Task: estimate the PBE result for tetragonal lead hafnium tin oxide (Pb$_{2}$HfSnO$_{6}$) (P4/mmm).
Answer: volume of the conventional unit cell (10 atoms) 141.0 Å³ and volume per atom 14.10 Å³

Task: estimate the PBEsol result for tetragonal Ga$_{2}$MgSiN$_{4}$ (I-42m).
Answer: volume of the conventional unit cell 175.5 Å³ and number of atoms in the cell 16

Q: What does HSE06+D3 give for perovskite RbMnF3 (Pm-3m)?
A: The volume of the conventional unit cell is 75.20 Å³ and the number of formula units Z is 1.

Q: What does vdW-DF-cx give for orthorhombic Ca$_{2}$SrTeN$_{4}$ (Pmn2$_{1}$)?
A: The volume of the conventional unit cell (16 atoms) is 290.2 Å³.

Q: What does HISS give for monoclinic Y$_{4}$CNS$_{2}$ (P2/m)?
A: The volume of the conventional unit cell (8 atoms) is 144.7 Å³.

Task: estimate the r2SCAN+rVV10 result for ThCr2Si2-type Pd$_{2}$BaAs$_{2}$.
Answer: volume of the conventional unit cell (10 atoms) 209.2 Å³

Q: What does r2SCAN give for zinc rhodium oxide spinel?
A: The volume of the conventional unit cell (56 atoms) is 618.8 Å³ and the volume per atom is 11.05 Å³.

Task: estimate the r2SCAN+D3(BJ) result for trigonal Pt$_{2}$ZrS$_{2}$Se$_{4}$ (P3m1).
Answer: volume of the conventional unit cell 196.6 Å³, number of atoms in the cell 9 and volume per atom 21.84 Å³

Q: What does PET-OMAD-S (machine-learned potential) give for tetragonal niobium silicide (Nb$_{3}$Si$_{2}$) (P4/mbm)?
A: The volume of the conventional unit cell (10 atoms) is 155.9 Å³.

Task: estimate the PBEsol result for rhombohedral Ag$_{2}$Li$_{2}$KNBr$_{2}$ (R-3m).
Answer: volume of the conventional unit cell (hexagonal axes) 469.9 Å³ and number of atoms in the cell 24

Task: estimate the HSE06 result for hexagonal SrNi$_{2}$Mg$_{3}$ intermetallic (P6/mmm).
Answer: volume of the conventional unit cell (Z = 1) 124.5 Å³

Task: estimate the r2SCAN result for cubic NbCo$_{2}$Be intermetallic (Fm-3m).
Answer: volume of the conventional unit cell (Z = 4) 190.2 Å³ and volume per atom 11.89 Å³

Q: What does vdW-DF2 give for rock-salt magnesium sulfide (Fm-3m)?
A: The volume of the conventional unit cell is 149.0 Å³ and the number of formula units Z is 4.

Task: estimate the HISS result for rhombohedral YLaSbAs (R3m).
Answer: volume of the conventional unit cell (hexagonal axes, 12 atoms) 354.9 Å³ and volume per atom 29.58 Å³

Q: What does r2SCAN give for Na (Im-3m)?
A: The volume of the conventional unit cell (2 atoms) is 75.31 Å³ and the volume per atom is 37.65 Å³.

Task: estimate the PBE result for Sn2CSi5 (Cmm2).
Answer: volume of the conventional unit cell (16 atoms) 334.7 Å³

Task: estimate the SCAN+rVV10 result for rhombohedral Sn$_{2}$S$_{3}$ (tin sesquisulfide) (R-3m).
Answer: volume of the conventional unit cell (hexagonal axes, Z = 3) 349.0 Å³

Task: estimate the r2SCAN+rVV10 result for rhombohedral silver rhenium iodide (Ag$_{2}$ReI$_{6}$) (R-3).
Answer: volume of the conventional unit cell (hexagonal axes, 27 atoms) 895.6 Å³

Q: What does r2SCAN give for tetragonal silver thallium telluride (Ag$_{6}$TlTe$_{2}$) (P4/mmm)?
A: The volume of the conventional unit cell is 215.0 Å³ and the number of atoms in the cell is 9.

Q: What does SevenNet-l3i5 (machine-learned potential) give for trigonal Zr$_{10}$AlPb$_{6}$Sn intermetallic (P-31m)?
A: The volume of the conventional unit cell (Z = 1) is 414.6 Å³ and the volume per atom is 23.03 Å³.

Task: estimate the PBEsol result for Mg3RhGa2 (Immm).
Answer: volume of the conventional unit cell 213.0 Å³, number of formula units Z 2 and volume per atom 17.75 Å³

Task: estimate the PET-OMAD-S (machine-learned potential) result for BaO (P42/mnm).
Answer: volume of the conventional unit cell 214.2 Å³ and number of formula units Z 4

Task: estimate the r2SCAN result for Ta3O5F4 (P21).
Answer: volume of the conventional unit cell (Z = 2) 367.4 Å³ and volume per atom 15.31 Å³

Task: estimate the vdW-DF-C09 result for rhombohedral silver vanadium phosphide (AgVP$_{2}$) (R-3m).
Answer: volume of the conventional unit cell (hexagonal axes) 181.1 Å³ and number of formula units Z 3

Q: What does PET-OMAD-S (machine-learned potential) give for orthorhombic tungsten molybdenum silicide (W$_{2}$MoSi$_{6}$) (C222)?
A: The volume of the conventional unit cell is 239.1 Å³, the number of atoms in the cell is 18 and the volume per atom is 13.28 Å³.

Q: What does r2SCAN give for Ca3Ga (Pnma)?
A: The volume of the conventional unit cell is 534.7 Å³, the number of formula units Z is 4 and the volume per atom is 33.42 Å³.

Q: What does PBE give for monoclinic bismuth gallium nitride (BiGa$_{3}$N$_{4}$) (Pm)?
A: The volume of the conventional unit cell is 109.8 Å³, the number of formula units Z is 1 and the volume per atom is 13.73 Å³.

Task: estimate the MACE-MPA-0+D3(BJ) (machine-learned potential) result for Al2GaInO6 (C2/c).
Answer: volume of the conventional unit cell 471.4 Å³ and number of formula units Z 4

Task: estimate the PET-OMAD-S (machine-learned potential) result for orthorhombic Na$_{2}$TeO$_{3}$ (sodium tellurite) (Pma2).
Answer: volume of the conventional unit cell (12 atoms) 187.7 Å³

Q: What does LDA give for rhombohedral lead zinc sulfide (PbZnS$_{2}$) (R-3m)?
A: The volume of the conventional unit cell (hexagonal axes, Z = 3) is 236.2 Å³.

Q: What does PBE give for Zr2Pt2GeSi (R3m)?
A: The volume of the conventional unit cell (hexagonal axes, 18 atoms) is 351.8 Å³ and the volume per atom is 19.54 Å³.

Q: What does PBE+D3(BJ) give for Hf2TeSe3 (P-3m1)?
A: The volume of the conventional unit cell is 306.3 Å³ and the number of formula units Z is 2.